Formula, Symmetry, Method, Remark, Magnetic moment [μB per formula unit]
Y4RhIn3, No. 123, r2SCAN meta-GGA, -, 0.00
Rb2K7Cl11, P-1, r2SCAN+rVV10, -, 0.00
Y3Au4Ga7, No. 71, r2SCAN meta-GGA, -, 0.00
Ra2MgMoO6, No. 225, r2SCAN meta-GGA, -, 0.00
BaCrReO6, No. 149, r2SCAN+U, -, 0.00
KCrAs2S7, No. 5, r2SCAN meta-GGA, other calculations of this phase find no net moment, 3.00
CsAlBr4, I41/a, r2SCAN+rVV10, -, 0.00
Mn(NH2SO3)2·4H2O, No. 14, r2SCAN+U+rVV10, -, 5.00
V10BC9, No. 156, DFT (PBE), -, 0.00
BaCo2O4, No. 59, r2SCAN+U, -, 0.00
Ga7B3, R-3m, r2SCAN meta-GGA, -, 0.00
B-Nb2O5, C2/c, DFT (PBE), -, 0.00
BeGeF6, No. 148, r2SCAN+U, -, 0.00
Pd3PbSnS2, R-3m, r2SCAN meta-GGA, -, 0.00
Cd3In2Te6, No. 146, r2SCAN+rVV10, -, 0.00
Mn2IrPt2Cu3, P4/mmm, r2SCAN meta-GGA, -, 0.00